Computed values

RuNiAg$_2$ [Fm$\bar{3}$m, No. 225] by LDA (VWN) (remark: another spin order may be lower) -> net magnetic moment 2.25 μB/formula unit
ScSCl [Pmmn, No. 59] by vdW-DF3-opt2 -> net magnetic moment 0.00 μB/formula unit
Ti$_2$ZnBi$_3$ [P$\bar{4}$m2, No. 115] by DFT-r2SCAN -> net magnetic moment 0.00 μB/formula unit
Nb$_{12}$O$_{29}$ [C2/m, No. 12] by DFT-r2SCAN (remark: the magnetic order is undecided) -> net magnetic moment 1.41 μB/formula unit
YIrGe [Pnma, No. 62] by r²SCAN+rVV10 -> net magnetic moment 0.00 μB/formula unit
RbYbFeSe3 [Cmcm] by r²SCAN+rVV10 -> net magnetic moment 0.00 μB/formula unit
LiZr$_4$Se$_8$ [R$\bar{3}$m, No. 166] by DFT-r2SCAN -> net magnetic moment 0.00 μB/formula unit
Na$_3$Ga$_3$As$_4$O$_{12}$ [F$\bar{4}$3c, No. 219] by DFT-r2SCAN -> net magnetic moment 0.00 μB/formula unit